Computed values

r2SCAN predicts that SnTi2Zn3 [I41md] has a conventional cell volume of 387.8 Å³ and a number of atoms in the cell of 24.